DFT results

In3GaN2As2 (space group Cm), -0.5% (010) biaxial strain by revM11 → calculated band gap 4.3 eV
Ca3Ni2Si4O14 (space group C2/c) by HSE06 → calculated band gap 2.7 eV
RhCu2 (space group Cm) by r2SCAN → calculated band gap 0.0 eV
Ti6Ga2O (space group Fm-3m) by PBEsol0 (remark: doubtful) → calculated band gap 1.1 eV
Na2BiAsSe4 (space group P2/m) by HSE06 → calculated band gap 1.2 eV
YCuMg14O16 (space group P4/mmm) by HSE06 → calculated band gap 2.2 eV
nickel perrhenate (NiRe2O8) (space group P-3m1) by r2SCAN+rVV10 → calculated band gap 2.9 eV
petedunnite (CaZnSi2O6) by G0W0 with spin-orbit coupling → calculated band gap 7.3 eV